Computed values

When TiFe<sub>2</sub>P<sub>2</sub> [No. 62] is calculated with r2SCAN meta-GGA, the volume of the unit cell is 237.4 Å³ and the number of atoms in the cell is 20. When KPdCl<sub>3</sub> [No. 62] is calculated with r2SCAN meta-GGA, the unit cell volume is 473.6 Å³ and the number of atoms in the cell is 20.